crystal, space group, method, energy above the convex hull [meV/atom], cohesive energy per atom [eV atom⁻¹], DOS at the Fermi level [per eV per atom], Sommerfeld parameter γ from the bare DOS at E_F [mJ/(mol K²)], crystallographic density D_x [g/cc], SOC-corrected formation energy [eV atom⁻¹]
Cu5Pt6, No. 2, r2SCAN meta-GGA, 53, 4.99, 0.73, 18.9, 16.35, -0.115